When WSSe (space group Pmma) is calculated with rVV10 (remark: doubtful), the CBM effective mass is 0.55 m_0. When ScTlFr$_{2}$Cl$_{6}$ (space group Fm$\bar{3}$m) is calculated with r2SCAN+rVV10, the splitting of the top two valence bands is 0.95 eV.